DFT results

crystal  space group  method  result
SiO$_2$ (silicon(IV) oxide)  P6$_3$22, #182  MACE-MPA-0 (machine-learned potential)  conventional cell volume (Z = 4) 195.2 Å³; volume per atom 16.26 Å³
Eu$_2$HgSeTe$_2$  I4/mmm, #139  r²SCAN  unit-cell volume (12 atoms) 383.6 Å³; volume per atom 31.97 Å³
Cs$_2$SnSe$_3$  Cmcm, #63  GGA-PBEsol  unit cell volume 892.4 Å³; number of atoms in the cell 24; volume per atom 37.18 Å³
KPb  P4/mmm, #123  GGA-PBEsol  volume of the conventional unit cell 67.48 Å³; number of formula units Z 1
KLi$_2$MoF$_6$  C2, #5  r2SCAN+U  volume of the unit cell (20 atoms) 296.4 Å³; volume per atom 14.82 Å³
LaTeF  P$\bar{6}$m2, #187  GGA-PBEsol  volume of the unit cell 70.15 Å³; number of atoms in the cell 3
β-trisilicon tetranitride  -  PBEsol+D3(BJ)  conventional cell volume (14 atoms) 144.8 Å³
In2Te5(I)  Cc  r2SCAN+rVV10  unit cell volume 981.9 Å³; number of atoms in the cell 28; volume per atom 35.07 Å³
ZnMgS2  P4/mmm  r²SCAN  unit cell volume 67.69 Å³; number of atoms in the cell 4
BeCd3Te4  Pmm2  PET-MAD-S 1.6 (machine-learned potential)  unit cell volume (Z = 1) 252.3 Å³
In$_2$B$_2$Al$_3$P$_7$  R3m, #160  GFN1-xTB (tight binding)  conventional cell volume (hexagonal axes, 42 atoms) 845.7 Å³
Ba$_4$GeTeI$_2$  P2/m, #10  SG4  conventional cell volume (Z = 1) 338.3 Å³